r²SCAN+rVV10 predicts that GeSiH₃ (C2/m) has a bulk modulus B of 16 GPa.